Calculated properties

compound	symmetry	case	functional	remark	result
FeF4	C2/c	-	r2SCAN+U	-	magnetisation 0.00 T; lead of parallel spins over the best other order -13 meV per magnetic atom
MgMn2GaO6	P1	-	r2SCAN+U	-	field gradient Vzz (Mg) 1.15 ×10²¹ V/m²; field gradient's asymmetry (Mg) 0.60; quadrupole coupling size (Mg) 5.52 MHz; highest NQR line (Mg) 1.56 MHz; field gradient Vzz (Ga) 4.31 ×10²¹ V/m²; field gradient's asymmetry (Ga) 0.34
Ba2Pt6AlP	R-3m	-	r²SCAN	-	volume 21.1 Å³ per atom
CsNbF6	R-3	p-type carriers	HSE06 with spin–orbit coupling	The holes are so heavy that they may hop rather than move in bands, which the calculation assumes	highest power factor over relaxation time (300 K) 7.9 ×10¹⁰ W/(m K² s); highest power factor over relaxation time (600 K) 7.2 ×10¹⁰ W/(m K² s); highest power factor over relaxation time (900 K) 6.7 ×10¹⁰ W/(m K² s)